DFT results

Calculations on TlAsO2 (Cc, no. 9) with r2SCAN yield an absolute CBM offset between spin channels of 0.00 eV, an energy of the next band above the CBM at the same k-point, relative to the CBM of 1.00 eV, a minimum splitting between the top two valence bands near the VBM of 0.35 eV, a minimum eigenvalue of the hole effective-mass tensor of 2.41 m₀, a maximum eigenvalue of the hole effective-mass tensor of 3.59 m₀ and an abs(E_v↑ − E_v↓) of 0.00 eV.